r2SCAN+rVV10 predicts that Au2AsTe [Cm] has a states at the Fermi level of 0.31 per eV per atom.

DFT-r2SCAN gives In7Pt2Ca [I4/mmm] a states at the Fermi level of 0.30 per eV per atom.

DFT-r2SCAN predicts that InAgCa2 [Fm-3m] has a states at the Fermi level of 0.59 per eV per atom.

DFT-r2SCAN predicts that Al8Zr3Y [R3m] has a states at the Fermi level of 0.40 per eV per atom.

DFT-r2SCAN predicts that NiMgLa [Pmma] has a states at the Fermi level of 0.69 per eV per atom.

DFT-r2SCAN gives GaCoIr2 [P4/mmm] a states at the Fermi level of 0.69 per eV per atom.

DFT-r2SCAN predicts that Ni2Sc3Si3 [Cmcm] has a states at the Fermi level of 0.31 per eV per atom.

DFT-r2SCAN gives In3Gd5O [I4/mcm] a states at the Fermi level of 0.59 per eV per atom.

DFT-r2SCAN predicts that LaNi3Si2 [P63/mmc] has a states at the Fermi level of 0.60 per eV per atom.

DFT-r2SCAN gives Cu4Ca2GeSi [P-3m1] a states at the Fermi level of 0.30 per eV per atom.

DFT-r2SCAN gives MgPt2Au [P4/mmm] a states at the Fermi level of 0.58 per eV per atom.

DFT-r2SCAN gives Sn2NiZr6 [P-62m] a states at the Fermi level of 0.82 per eV per atom.

DFT-r2SCAN predicts that ZnWTi2 [P4/mmm] has a states at the Fermi level of 0.83 per eV per atom.

DFT-r2SCAN predicts that Ni3MgCa2As4 [P-4m2] has a states at the Fermi level of 0.35 per eV per atom.

r2SCAN+rVV10 gives Zr4GaSe8 [R-3m] a states at the Fermi level of 0.33 per eV per atom.

DFT-r2SCAN predicts that Sn6Rh7Hf4 [Im-3m] has a states at the Fermi level of 0.41 per eV per atom.